{"formula": "In5Sb3As2", "sg": "C2", "xc": "PBEsol", "compression modulus [GPa]": 47}
{"formula": "CuSbTe2", "sg": "Pnma", "xc": "r2SCAN+rVV10", "compression modulus [GPa]": 41}